Computed values

Formula; Symmetry; Method; Result
orthorhombic hafnium pentatelluride; Cmcm; r2SCAN+rVV10; "unit cell volume 807.1 Å³; number of formula units Z 4"
monoclinic CaSnSiO5; C2/c; RPBE; cell volume (32 atoms) 419.5 Å³
monoclinic Lu2HgO4; C2/m; r2SCAN; "conventional cell volume 393.1 Å³; number of atoms in the cell 28; volume per atom 14.04 Å³"
monoclinic AgTaCl8; P2/c; r2SCAN+rVV10; volume of the unit cell (20 atoms) 508.4 Å³
orthorhombic TaMoC2; Imm2; r2SCAN; unit cell volume (8 atoms) 87.61 Å³
Sc5P4As; Immm; SevenNet-l3i5 (machine-learned potential); cell volume V (20 atoms) 383.8 Å³
hexagonal tungsten tetraboride; P6_3/mmc; r2SCAN0; "cell volume V 81.50 Å³; number of formula units Z 2"
rhombohedral Pb3SiO6; R-3; r2SCAN; "unit cell volume (hexagonal axes) 374.5 Å³; number of formula units Z 3"